Computed values

With r2SCAN+U, we obtain for Mn2ScTaO6 (space group R3) a cell volume V (hexagonal axes) of 352.5 Å³ and a number of atoms in the cell of 30. Calculations on HfSn (space group Cmcm) with DFT (r2SCAN) yield a cell volume V of 180.6 Å³, a number of atoms in the cell of 8 and a volume per atom of 22.57 Å³. With hybrid DFT (HSE06), we obtain for CsBiSeTe (space group R3m) a cell volume V (hexagonal axes) of 449.6 Å³ and a number of formula units Z of 3. With PET-OMat-S (machine-learned potential), we obtain for platinum digermanide (space group Pnnm) a cell volume V (Z = 2) of 109.2 Å³. With r2SCAN+rVV10, we obtain for YMn3AlGa3O12 (space group R-3) (remark: not the ground state) a cell volume V (hexagonal axes, 60 atoms) of 581.2 Å³ and a volume per atom of 9.687 Å³. With SevenNet-0 (machine-learned potential), we obtain for Ba2SrTi3O9 (space group P4mm) a cell volume V of 197.8 Å³ and a number of formula units Z of 1. Calculations on Li2TlAsS4 (space group I-42m) with DFT-PBEsol yield a cell volume V (Z = 2) of 346.5 Å³. With r2SCAN+D3(BJ)-ATM, we obtain for TiTaRuAl3 (space group Amm2) a cell volume V (Z = 2) of 182.2 Å³.